| Formula | Space group | Method | Mean Bader atomic volume of carbon [Å^3] | Mean Bader atomic volume of hydrogen [Å^3] | Mean Bader atomic volume of arsenic [Å^3] | Mean Bader atomic volume of oxygen [Å^3] | Mean Bader atomic volume of sulfur [Å^3] | Mean Bader atomic volume of chlorine [Å^3] |
|---|---|---|---|---|---|---|---|---|
| monoclinic C₁₀H₁₂As₂Cl₄O₂S₂ | P2₁/c | r2SCAN+rVV10 | 9.1 | 6.2 | 19.1 | 12.2 | 28.3 | 31.3 |